Computed values

Q: What does r2SCAN+rVV10 give for PNH3F5 (space group P21/c)?
A: The 2p-projected electron count per F site in the occupied bands is 5.6 and the F 2p-band center vs. VBM (occupied states) is -2.06 eV.